* Sr₂AgBiO₆ (#14): DFT-r2SCAN vibrational entropy (50 K) 23 J/(mol K), vibrational entropy (100 K) 72 J/(mol K), vibrational entropy (200 K) 168 J/(mol K), vibrational entropy (298 K) 243 J/(mol K), vibrational entropy (600 K) 400 J/(mol K), vibrational entropy (1000 K) 523 J/(mol K)
* Mg₄NiRhCo₂Sb₄ (#23): PBEsol+DMFT electronic heat capacity coefficient γ 46.10 mJ/(mol K²)